Simulation summary

crystal; symmetry; system; method; result
Fe2O(PO4); C2/c; -; r2SCAN+U; ΔHf -2.08 eV/atom
Sr5Cr2N7; P-1, #2; -; HSE06; "theoretical min. direct gap 2.18 eV; theoretical electronic band gap Eg with SOC included 2.16 eV"
cubic V3Sn (100) on top of hexagonal Zr (10-10); -; -; r2SCAN+rVV10; "ideal work of separation (W_sep) 3.93 J/m²; shortest interatomic distance across the interface 2.59 Å; contact potential difference -0.143 eV"
Ac2IrHg; R-3m; -; r2SCAN; DOS at EF with SOC 0.88 per eV per atom
TiPoO4; I41/a, #88; -; r2SCANh; volume 12.0 Å^3/atom
HfZrN; Pmn21, #31; -; r2SCAN+SOC; density of states N(E) averaged over approximately EF ± 0.2 eV 0.416 states/eV per atom
LuScCoSi2; C2/m; -; r2SCAN; "modulus of the scandium nuclear quadrupole coupling e²Qq/h 2.81 MHz; highest Sc NQR frequency 0.583 MHz; EFG tensor eigenvalue Vzz for Co 4.06 ×10²¹ V/m²; (Vxx − Vyy)/Vzz at the Co site 0.77; modulus of the cobalt nuclear quadrupole coupling e²Qq/h 41.3 MHz; highest Co NQR frequency 8.28 MHz"
tungsten trioxide; P212121, #19; hole transport; r2SCAN with spin–orbit coupling; "absolute Seebeck coefficient S(T = 900 K) at doping level N = 1e+18 cm⁻³ 851 μV K⁻¹; absolute Seebeck coefficient S(T = 900 K) at doping level N = 1e+19 cm⁻³ 653 μV K⁻¹; absolute Seebeck coefficient S(T = 900 K) at doping level N = 1e+20 cm⁻³ 455 μV K⁻¹; absolute Seebeck coefficient S(T = 900 K) at doping level N = 1e+21 cm⁻³ 260 μV K⁻¹"
NbVMo; I4mm; -; r2SCAN; ΔHf -0.06 eV/atom
CaNiC; P42/mmc, #131; at the lattice parameters of CaNiN; WC; lowest zone-center optical phonon frequency (negative if imaginary) 110.9 1/cm
PbSi2O5; P21/c; -; r2SCAN; total magnetic moment per atom 0.00 μB/atom
La3Al2Ge4; C2/m, #12; -; r2SCAN; elastic stiffness constant C46 18.6 GPa
FeNi7B4; Cmm2; +1.5% shear strain between [001] and [010]; AM05; "density of states N(E) averaged over approximately EF ± 0.4 eV 0.707 states/eV per atom; spin polarization around the Fermi energy -11.00 %; largest atomic spin magnetic moment 1.615 μ_B"
GdFeCl; P-3m1, #164; -; HSE06; theoretical VBM–CBM gap 0.00 eV
Sc6CoNi; Fmmm, #69; -; PBEsol; density of states N(E) averaged over approximately EF ± 0.4 eV 1.382 states/eV per atom
BaCoNiSb2; I-4m2, #119; -; PBEsol; lowest zone-center optical phonon frequency (negative if imaginary) -42.85 1/cm